Computed values

Within DFT-r2SCAN, Sc$_2$MgAu$_4$Ga (space group R$\bar{3}$m) is found to have a bulk modulus of 112 GPa.

Within DFT-r2SCAN, MgPtSi$_2$ (space group P2$_1$/m) is found to have a bulk modulus of 119 GPa.

Within r2SCAN+rVV10, ScSnS$_3$ (space group R$\bar{3}$) is found to have a bulk modulus of 47 GPa.

CrCo$_2$CuN (space group P4/mmm) was studied in SevenNet-l3i5 (machine-learned potential), where its bulk modulus equals 230 GPa.